Calculated properties

Q: What does r²SCAN give for Ru$_{2}$ScTi (P4/mmm)?
A: The CIELAB lightness L* is 78, the CIE 1976 a* coordinate is -1, the b* value is 1 and the C* value in CIELAB color space is 2.

Task: estimate the r²SCAN+U result for F$_{5}$LiV (C2/c).
Answer: formation energy from the elements -3.1 eV atom⁻¹

Q: What does MACE-MPA-0 (machine-learned potential) give for Cr2Ni2C (R-3m)?
A: The formation energy from the elements is 0.0 eV atom⁻¹.

Q: What does r²SCAN give for GaLa$_{12}$Si$_{5}$ (Immm)?
A: The imaginary part of the interband dielectric function at 0.5 eV is 67, the imaginary part of the interband dielectric function at 0.75 eV is 47, the imaginary part of the interband dielectric function at 1 eV is 36, the imaginary part of the interband dielectric function at 1.25 eV is 34, the imaginary part of the interband dielectric function at 1.5 eV is 28 and the imaginary part of the interband dielectric function at 2 eV is 21.